{"compound": "tetragonal Ag2BaO2", "space_group": "I4_1/amd", "method": "GW (G₀W₀@r²SCAN)", "calculated direct band gap [eV]": 3.27, "quasiparticle renormalization factor Z at the VBM": 0.74, "quasiparticle weight at the conduction band minimum": 0.81, "calculated band gap with SOC [eV]": 3.20, "calculated smallest same-k valence-to-conduction gap with SOC [eV]": 3.20}
{"compound": "cubic SnPtTi6", "space_group": "Pm-3", "method": "r2SCAN", "mean atomic volume [Å^3/atom]": 17}